Sc₄Zn₂Al₅ [P2/m] by r2SCAN meta-GGA → states at the Fermi level 0.64 per eV per atom